Calculated properties

crystal; space group; theory; total magnetic moment per atom [μ_B/atom]
AgF; Cmcm; r²SCAN; 0.00